{"formula": "LaAgAsO", "sg": "P4/nmm", "xc": "DFT-r2SCAN", "La-5d N(E_F) per eV per La atom": 0.14, "La-4f N(E_F) per eV per La atom": 0.055, "Ag-4d N(E_F) per eV per Ag atom": 0.32, "As-4s N(E_F) per eV per As atom": 0.016, "As-4p N(E_F) per eV per As atom": 1.50, "O-2p N(E_F) per eV per O atom": 0.083}